Computed values

ordered HgS0.25Se0.25Te0.5 [I-42m, No. 121], uniaxial strain ∥ [110]: -1.2%
functional: optB88-vdW
E_strain: 0.470 meV/atom
axial stress under uniaxial loading (tensile positive): -0.376 GPa